DFT results

hybrid DFT (HSE06) run on monoclinic CaSF [C2/m, no. 12] finished: mean bond length between the Ca site and its 4 nearest neighbours = 2.351 Å